DFT results

formula  space group  functional  cell volume V (Z = 1) [Å³]  volume per atom [Å³]
CaPt  Pm-3m  DFT (r2SCAN)  41.56  20.78